Simulation summary

LiLa₂OsO₆ [C2/m, No. 12]; HSE06; total spin moment 0.00 μB/formula unit